inverse Heusler AlFeTi₂ was studied in r2SCAN, where its unit cell volume (Z = 4) equals 238.1 Å³.
Within PBEsol, Nb3Ir in Pm-3n is found to have a unit cell volume of 133.2 Å³, a number of atoms in the cell of 8 and a volume per atom of 16.65 Å³.